Simulation summary

Calculations on YRh2Ga [R-3m] with DFT-r2SCAN yield a hyperbolic bandwidth of 0.00 eV and an interband ε_2 averaged over 800–2500 nm of 49.